Computed values

r²SCAN+rVV10 predicts that ZrSe2 [R-3m] has a formation energy of -1.56 eV/atom.
hybrid DFT (HSE06) gives Sc3Pd2Au [P4/mmm] a density of states within about 0.2 eV of the Fermi level of 0.509 states/eV per atom.
r²SCAN+rVV10 shifted to the HSE06 gap predicts that TlNp2Br6 [C2/m] has a refractive index at 589 nm (at 17° from c) of 1.97, a refractive index at 589 nm (along b) of 2.05 and a refractive index at 589 nm (at 15° from a) of 2.17.
DFT (r2SCAN) predicts that CaLa2NbO6 [R-3] has a field gradient Vzz (O) of 1.38 ×10²¹ V/m², a field gradient's asymmetry (O) of 0.82, a quadrupole coupling size (O) of 0.856 MHz and a highest NQR line (O) of 0.233 MHz.
N12 predicts that half-Heusler SnRhTa ((001) in-plane biaxial strain of +4.5%, no out-of-plane cell relaxation) has an energy relative to the unstrained cell of 84.30 meV/atom and a mean in-plane stress, positive in tension of 14.38 GPa.
DFT (r2SCAN) gives orthorhombic Co$_7$Fe [Fmmm, #69] an elastic constant (C11) of 379 GPa, an elastic constant (C12) of 178 GPa, an elastic constant (C13) of 70.6 GPa, an elastic constant (C22) of 267 GPa, an elastic constant (C23) of 172 GPa and an elastic constant (C33) of 379 GPa.
DFT (r2SCAN) gives monoclinic Pd$_2$Ca$_6$O [P2$_1$/c, #14] a states at the Fermi level of 0.36 per eV per atom.
DFT (r2SCAN) gives monoclinic Al$_2$MgTeO$_6$ [C2/c, #15] an elastic constant (C11) of 188 GPa, an elastic constant (C12) of 93.5 GPa, an elastic constant (C13) of 65.5 GPa, an elastic constant (C22) of 154 GPa, an elastic constant (C23) of 55.2 GPa and an elastic constant (C33) of 242 GPa.
DFT (r2SCAN) predicts that monoclinic ZnMg$_2$N$_2$ [C2/m, #12] has a highest mode slope of 5.9 cm-1/GPa, a highest mode Gruneisen parameter of 0.80, a least Gruneisen parameter of modes from 50 cm-1 of -0.1 and a bulk modulus of 93 GPa.
DFT (r2SCAN) gives Rh2In3 [P-3m1] a permittivity at 633 nm (ε1) of -6.1 and a permittivity at 633 nm (ε2) of 13.
HISS gives the (110) surface plane of monoclinic Rb$_3$BAs$_2$ [C2/c, #15] (film 6.5 angstroms in thickness) a computed band gap of 1.67 eV.
hybrid DFT (HSE06) predicts that Mg3ZnS4 [R-3m] has a computed smallest direct gap of 3.215 eV.